Calculated properties

With r2SCAN+rVV10, we obtain for amorphous S₀.₄₂Sb₀.₃₆Ge₀.₂₂ (remark: a learned potential made the glass; this method failed its lab check; its conductivities tend to be low) a κ_AF at room temperature of 0.175 W/(m·K) and a thermal diffusivity at room temperature of 0.125 mm²/s.

With HSE06, we obtain for GeSTl (P-3m1) a computed lowest direct bandgap of 0.38 eV.

Calculations on Sc5Ru4Ge (P4/mmm) with r2SCAN yield an average partial charge on scandium by Bader partitioning of 1.48 e, an average partial charge on ruthenium by Bader partitioning of -1.54 e and an average partial charge on germanium by Bader partitioning of -1.24 e.

With r2SCAN, we obtain for CGe₂Y₄ (Cmce) an occupation n_4d per Y atom of 1.9, an occupation n_4s per Ge atom of 1.4, an occupied Ge 4s band center relative to the Fermi level of -8.09 eV, an occupation n_4p per Ge atom of 3.4, an occupied Ge 4p band center relative to the Fermi level of -1.82 eV and an occupation n_2p per C atom of 3.3.

Calculations on AsNaRh (P2₁3) with HSE06 yield a near-Fermi-level density of states (DOS, window half-width ≈ 0.4 eV) of 0.471 states/eV per atom.

Calculations on Br₉Mo₂Rb₃ (P6₃/mmc) with r2SCAN+U+rVV10 yield an n-type DOS effective mass of 3.2 m₀, an effective density of states for electrons at room temperature of 1.5e+20 per cm³, an energy separation to the next conduction band of the same spin of 0.00 eV, a m_h* of 5.0 m₀, a m*_DOS,h of 7.0 m₀ and a valence-band effective DOS at room temperature of 4.6e+20 per cm³.

With r2SCAN, we obtain for VZn₂ (I4/mmm) a largest atom-resolved magnetic moment of 1.63 Bohr magnetons, a magnetic polarization J of 0.00 T, an absolute value of the spin polarization at E_F of 0.00 % and a ferromagnetic stabilization energy relative to the lowest competing magnetic order of -145 meV per magnetic atom.

Calculations on O₂V (I4/m) with r2SCAN+U yield a √⟨u²⟩ per Cartesian component for V at 298 K of 0.068 Å and a √⟨u²⟩ per Cartesian component for O at 298 K of 0.075 Å.